Computed values

- MgAu$_2$Zn$_2$Ga$_2$ in C2/m: DFT (r2SCAN) reflectance (450 nm) 73 %, reflectance (550 nm) 63 %, reflectance (633 nm) 59 %, reflectance (650 nm) 59 %
- SrLa$_2$SbN in P4/mmm: r²SCAN+rVV10 reflectance (450 nm) 30 %, reflectance (550 nm) 12 %, reflectance (633 nm) 24 %, reflectance (650 nm) 29 %